According to PBE, Cd4S2SeTe (Pmmm) has a volume of the unit cell of 188.9 Å³ and a number of formula units Z of 1. At the HSE06+D3 level, C6H11NSe5 (P1) shows a volume of the unit cell (Z = 1) of 303.0 Å³. At the r2SCAN level, Li7Ag5Se6 (C2) shows a volume of the unit cell of 699.8 Å³ and a number of atoms in the cell of 36. According to r2SCAN+rVV10, Ru3ReMg4B16 (Pm) has a volume of the unit cell (Z = 1) of 224.9 Å³ and a volume per atom of 9.370 Å³. According to MS2, AlB2-type niobium diboride has a volume of the unit cell of 27.42 Å³ and a number of atoms in the cell of 3. At the LAK level, lutetium nitride (Fm-3m) shows a volume of the unit cell of 108.0 Å³ and a number of formula units Z of 4. According to HSE06+D3, HfSe2Br2 (C2/m) has a volume of the unit cell (Z = 4) of 515.4 Å³. At the PET-MAD-S 1.6 (machine-learned potential) level, Al2PAs (P-4m2) shows a volume of the unit cell of 173.6 Å³, a number of formula units Z of 2 and a volume per atom of 21.70 Å³. At the MACE-MPA-0 (machine-learned potential) level, Nb3TiSi2Sn2 (P3m1) shows a volume of the unit cell of 151.2 Å³, a number of atoms in the cell of 8 and a volume per atom of 18.91 Å³. According to PET-MAD-S 1.6 (machine-learned potential), TaSi3C4 (P3m1) has a volume of the unit cell (8 atoms) of 90.32 Å³ and a volume per atom of 11.29 Å³. According to r2SCAN, SbP (Fm-3m) has a volume of the unit cell (Z = 4) of 176.2 Å³. According to r2SCAN, SnGa4Sb2S (Fmm2) has a volume of the unit cell of 2596 Å³ and a number of formula units Z of 12. At the HSEsol level, SnPb2SrTe4 (R-3m) shows a volume of the unit cell (hexagonal axes) of 807.1 Å³ and a number of formula units Z of 3. At the SevenNet-l3i5 (machine-learned potential) level, CdPbTeO6 (P312) shows a volume of the unit cell of 127.6 Å³ and a number of formula units Z of 1. According to PET-MAD-S 1.6 (machine-learned potential), Ga6N2P3As (P3m1) has a volume of the unit cell (12 atoms) of 209.5 Å³. According to PBEsol, WHfS4 (Cmmm) has a volume of the unit cell (12 atoms) of 239.6 Å³ and a volume per atom of 19.96 Å³.